First-principles data

1. YCd4BiO4 (P4/mmm): DFT-PBE unit cell volume 190.1 Å³, number of atoms in the cell 10
2. Rb2AlTe3O12 (No. 166): DFT (r2SCAN) volume of the conventional unit cell (hexagonal axes, 54 atoms) 754.4 Å³, volume per atom 13.97 Å³
3. TiTaSb (No. 139): DFT-PBEsol unit-cell volume (Z = 4) 227.6 Å³
4. Rb5SI2Br (No. 63): r2SCAN+rVV10 cell volume (Z = 4) 1552 Å³